First-principles data

## ScCu3Si2 (Immm)
r2SCAN results
calculated energy band gap: 0.00 eV

## zinc azide (Zn(N3)2) (C2), electrons
HSE06 + spin-orbit coupling results
maximum PF/τ at room temperature: 11 ×10¹⁰ W/(m K² s)
maximum PF/τ at 600 K: 19 ×10¹⁰ W/(m K² s)
maximum PF/τ at 900 K: 21 ×10¹⁰ W/(m K² s)

## Ta4V2FeRu (P4/mmm), 2 + 2 superlattice
PBEsol+DMFT results
calculated energy band gap: 0.00 eV

## (001)-oriented LaTiNbIr2 surface (I-4m2), terminated by Ir over TiNb
r2SCAN results
vacuum work function: 4.11 eV